Simulation summary

[r²SCAN] orthorhombic As2 Pd3 Pt1 (space group Cmc21): interband ε2 (0.5 eV) = 79, interband ε2 (0.75 eV) = 61, interband ε2 (1 eV) = 42, interband ε2 (1.25 eV) = 41, interband ε2 (1.5 eV) = 31, interband ε2 (2 eV) = 20
[r²SCAN] hexagonal Al3 Nb1 Ti3 (space group P63/m): interband ε2 (3 eV) = 18, interband ε2 (5 eV) = 6.6
[r²SCAN] orthorhombic Ca1 Pd1 (space group Pnma): interband ε2 (0.5 eV) = 53, interband ε2 (0.75 eV) = 53, interband ε2 (1 eV) = 38, interband ε2 (1.25 eV) = 28, interband ε2 (1.5 eV) = 20, interband ε2 (2 eV) = 11
[r2SCAN+rVV10] tetragonal Ge1 In4 Po1 Sb2 (space group I-42m): interband ε2 (0.5 eV) = 3.0, interband ε2 (0.75 eV) = 3.1, interband ε2 (1 eV) = 3.5, interband ε2 (1.25 eV) = 4.7, interband ε2 (1.5 eV) = 11, interband ε2 (2 eV) = 13